Calculated properties

Formula  Space group  Functional  Result
CdZnGeO4  Pmc21  r2SCAN+rVV10  volume of the conventional unit cell 162.3 Å³; number of formula units Z 2
Sc3Al3P2O6  C2/m, monoclinic  r2SCAN+D3(BJ)-ATM  volume of the conventional unit cell (28 atoms) 353.4 Å³
Zr8Co7Bi8  F-43m  r2SCAN meta-GGA  conventional cell volume (92 atoms) 1880 Å³
HoNiC2  Amm2, orthorhombic  r2SCAN meta-GGA  volume of the conventional unit cell (Z = 2) 94.80 Å³
Mn2Co3Al  P-3m1, trigonal  r2SCAN meta-GGA  volume of the unit cell 68.16 Å³; number of formula units Z 1; volume per atom 11.36 Å³
C9H9CuNO2S  P-1, triclinic  r2SCAN+rVV10  conventional cell volume 443.0 Å³; number of formula units Z 2
La7YCu16O32  C2, monoclinic  HSE06 hybrid DFT  cell volume (Z = 2) 1328 Å³; volume per atom 11.86 Å³
LaY2Co  Pnma, orthorhombic  r2SCAN meta-GGA  conventional cell volume (16 atoms) 437.8 Å³; volume per atom 27.36 Å³